Task: estimate the HSE06 result for LaBiS3 [P21/m].
Answer: high-frequency dielectric constant ε∞ 8.55, refractive index (RI) 2.92, optical anisotropy Δn 0.228, reflectance in the transparent region below the gap 0.240 and electronic polarizability volume 22.2 Å³ per formula unit

Task: estimate the HSE06 result for grossite (calcium dialuminate).
Answer: high-frequency dielectric constant ε∞ 2.60, refractive index (RI) 1.61, optical anisotropy Δn 0.033, reflectance in the transparent region below the gap 0.055 and electronic polarizability volume 12.4 Å³ per formula unit
Measurements on it find a refractive index of 1.64 (single crystal, approximate, 0.4% Nd) and a size of the birefringence of 0.035 (monoclinic, single crystal, at 589 nm).

Task: estimate the HSE06 result for Cu7V6O19 [P-1].
Answer: high-frequency dielectric constant ε∞ 8.66, refractive index (RI) 2.94, optical anisotropy Δn 0.220, reflectance in the transparent region below the gap 0.243 and electronic polarizability volume 57.8 Å³ per formula unit

Task: estimate the r2SCAN result for Nd3TaO7 [C2221].
Answer: high-frequency dielectric constant ε∞ 4.34, refractive index (RI) 2.08, optical anisotropy Δn 0.037, reflectance in the transparent region below the gap 0.123 and electronic polarizability volume 20.3 Å³ per formula unit

Q: What does HSE06 give for Ti2Pt2AlSb [I-42d]?
A: The high-frequency dielectric constant ε∞ is 16.8, the refractive index (RI) is 4.10, the optical anisotropy Δn is 0.010, the reflectance in the transparent region below the gap is 0.369 and the electronic polarizability volume is 22.7 Å³ per formula unit.

Task: estimate the HSE06 result for Sr4LaMn5O13 [Pm].
Answer: high-frequency dielectric constant ε∞ 4.97, refractive index (RI) 2.23, optical anisotropy Δn 0.021, reflectance in the transparent region below the gap 0.145 and electronic polarizability volume 39.2 Å³ per formula unit

Q: What does HSE06 give for GaMoF6 [R-3]?
A: The high-frequency dielectric constant ε∞ is 2.37, the refractive index (RI) is 1.54, the optical anisotropy Δn is 0.016, the reflectance in the transparent region below the gap is 0.045 and the electronic polarizability volume is 7.62 Å³ per formula unit.

Q: What does r2SCAN give for NaIO2F2 [Cmcm]?
A: The high-frequency dielectric constant ε∞ is 2.60, the lattice contribution to the static dielectric constant is 4.77, the refractive index (RI) is 1.61, the optical anisotropy Δn is 0.275, the reflectance in the transparent region below the gap is 0.055 and the electronic polarizability volume is 7.75 Å³ per formula unit.

Q: What does r2SCAN give for YSiS3 [P2_1/c]?
A: The high-frequency dielectric constant ε∞ is 6.25, the lattice contribution to the static dielectric constant is 9.34, the refractive index (RI) is 2.50, the optical anisotropy Δn is 0.032, the reflectance in the transparent region below the gap is 0.184 and the electronic polarizability volume is 16.2 Å³ per formula unit.

Task: estimate the r2SCAN result for orthorhombic distrontium silicide [Pnma].
Answer: high-frequency dielectric constant ε∞ 12.4, lattice contribution to the static dielectric constant 12.6, refractive index (RI) 3.52, optical anisotropy Δn 0.103, reflectance in the transparent region below the gap 0.311 and electronic polarizability volume 18.9 Å³ per formula unit

Q: What does HSE06 give for AgCoF5 [C2/c]?
A: The high-frequency dielectric constant ε∞ is 3.10, the refractive index (RI) is 1.76, the optical anisotropy Δn is 0.364, the reflectance in the transparent region below the gap is 0.076 and the electronic polarizability volume is 9.41 Å³ per formula unit.

Q: What does r2SCAN give for mercury pyroantimonate (Hg2Sb2O7) [Fd-3m]?
A: The high-frequency dielectric constant ε∞ is 5.01, the lattice contribution to the static dielectric constant is 9.02, the refractive index (RI) is 2.24, the optical anisotropy Δn is 0.000, the reflectance in the transparent region below the gap is 0.146 and the electronic polarizability volume is 19.2 Å³ per formula unit.